First-principles data

Task: estimate the r2SCAN+rVV10 result for Pb7SnTe8 (#225).
Answer: band-gap shift per unit pressure -60.6 meV/GPa, calculated derivative of the band gap with respect to ln V 2.73 eV and incompressibility K 45.1 GPa